DFT results

| formula | space group | theory | result |
|---|---|---|---|
| ordered Hf₀.₅Ti₀.₅O₂ | I4̄m2 | CHGNet 0.3.0 (machine-learned potential) | cell volume V (12 atoms) 155.7 Å³ |
| Cu₂SnTe₃ | Cc | r2SCAN+rVV10 | unit cell volume 2710 Å³; number of formula units Z 16; volume per atom 28.23 Å³ |
| GeInSbTe₄ | R3m | r2SCAN+rVV10 | unit-cell volume (hexagonal axes, Z = 3) 639.0 Å³ |
| RuSnTi | F4̄3m | DFT-PBE | conventional cell volume (Z = 4) 237.0 Å³ |